Simulation summary

Task: estimate the PET-OMat-S (machine-learned potential) result for Mn3PtAu2Sb3 (space group P3m1).
Answer: conventional cell volume (9 atoms) 195.4 Å³ and volume per atom 21.71 Å³

Q: What does DFT-PBE give for CsCuF6Mg (space group Imma, No. 74)?
A: The cell volume is 560.5 Å³ and the number of atoms in the cell is 36.

Q: What does SevenNet-l3i5 (machine-learned potential) give for ordered Mg0.5Zn0.5S0.25Se0.75 (space group Pm, No. 6)?
A: The unit cell volume (8 atoms) is 195.4 Å³.

Q: What does DFT-r2SCAN give for Na2Mo3Te3O16 (space group C2)?
A: The volume of the conventional unit cell (48 atoms) is 675.4 Å³.

Task: estimate the HSE06+D3 result for S4TiZr (space group P-3m1, No. 164).
Answer: unit-cell volume 117.8 Å³ and number of formula units Z 1

Task: estimate the DFT-r2SCAN result for ordered Sr0.75Ca0.25PdAg (space group Pmm2, No. 25).
Answer: volume of the unit cell 256.3 Å³, number of atoms in the cell 12 and volume per atom 21.36 Å³

Task: estimate the DFT-PBE result for Al7Mg3Mn3 (space group P6_3/mmc, No. 194).
Answer: cell volume (26 atoms) 422.5 Å³

Q: What does DFT-PBEsol give for ordered Na0.5Li0.5TaO3 (space group P4/mmm, No. 123)?
A: The cell volume is 122.4 Å³ and the number of atoms in the cell is 10.

Q: What does DFT-r2SCAN give for MoO4Sn (space group P2_13, No. 198)?
A: The volume of the conventional unit cell is 393.6 Å³ and the number of formula units Z is 4.

Task: estimate the OFR2 result for Pd5In (space group P4/mmm).
Answer: unit cell volume 92.91 Å³ and number of formula units Z 1

Task: estimate the DFT-HSE06 result for Ti2VBi (space group P4/mmm).
Answer: volume of the conventional unit cell 69.86 Å³, number of formula units Z 1 and volume per atom 17.47 Å³

Q: What does DFT-PBEsol give for ZrTiSiGe (space group Pm)?
A: The conventional cell volume (8 atoms) is 131.9 Å³.

Q: What does DFT (LDA) give for rhombohedral tin telluride?
A: The volume of the unit cell (hexagonal axes) is 182.4 Å³, the number of formula units Z is 3 and the volume per atom is 30.40 Å³.

Q: What does DFT-PBE give for Cu2La (space group P6/mmm, No. 191)?
A: The cell volume V (3 atoms) is 62.53 Å³.

Q: What does DFT-PBEsol give for AlSb (space group F-43m)?
A: The unit cell volume is 234.7 Å³ and the number of formula units Z is 4.

Task: estimate the PBE+U result for Cd2Cr2MnO8 (space group Cm, No. 8).
Answer: unit cell volume (52 atoms) 695.2 Å³

Task: estimate the DFT-PBEsol result for CuRu4 (space group I4/m, No. 87).
Answer: unit cell volume 130.6 Å³ and number of formula units Z 2

Q: What does PET-MAD-S 1.6 (machine-learned potential) give for tungsten phosphide (space group I4_1md, No. 109)?
A: The volume of the conventional unit cell is 115.6 Å³ and the number of atoms in the cell is 8.

Task: estimate the r2SCAN+rVV10 result for Ca26MgO27 (space group Fm-3m, No. 225).
Answer: unit cell volume (216 atoms) 2916 Å³

Task: estimate the DFT-r2SCAN result for Ge3NiRhSc (space group I4/mmm, No. 139).
Answer: unit-cell volume (Z = 4) 388.6 Å³

Q: What does DFT-r2SCAN give for MgO6Ru2 (space group P4_2/mnm, No. 136)?
A: The unit cell volume (18 atoms) is 191.2 Å³.

Task: estimate the vdW-DF-cx result for potassium hexafluoronickelate(IV) (space group Fm-3m, No. 225).
Answer: cell volume (Z = 4) 538.3 Å³

Q: What does r2SCAN+rVV10 give for LaRu2Si (space group Cmcm, No. 63)?
A: The conventional cell volume is 301.6 Å³, the number of atoms in the cell is 16 and the volume per atom is 18.85 Å³.

Q: What does DFT-r2SCAN give for Y2Mn3Si5 (space group Cm)?
A: The unit-cell volume is 629.6 Å³ and the number of atoms in the cell is 40.

Q: What does DFT-PBEsol give for L12 AlCu3?
A: The unit-cell volume (Z = 1) is 48.07 Å³ and the volume per atom is 12.02 Å³.

Task: estimate the DFT-PBEsol result for uranium dialuminide (space group Fd-3m, No. 227).
Answer: unit-cell volume (24 atoms) 441.4 Å³

Task: estimate the DFT-r2SCAN result for Fe2ScSi2 (space group I4/mmm, No. 139).
Answer: unit cell volume (Z = 2) 143.7 Å³ and volume per atom 14.37 Å³

Task: estimate the DFT-r2SCAN result for CoO3Tl (space group Pnma, No. 62).
Answer: unit cell volume (20 atoms) 206.4 Å³ and volume per atom 10.32 Å³

Q: What does BEEF-vdW give for S5Te3V3Zr (space group P3m1, No. 156)?
A: The unit cell volume is 278.4 Å³ and the number of atoms in the cell is 12.

Q: What does DFT-PBEsol give for ordered LaTa0.5Nb1.5Au2 (space group C222, No. 21)?
A: The unit cell volume is 424.5 Å³, the number of atoms in the cell is 20 and the volume per atom is 21.23 Å³.

Q: What does DFT-PBE give for Ba2O6TeZn (space group Fm-3m, No. 225)?
A: The cell volume (40 atoms) is 581.8 Å³.

Q: What does optB86b-vdW give for calcium perrhenate (space group P-3m1, No. 164)?
A: The cell volume (Z = 1) is 178.9 Å³.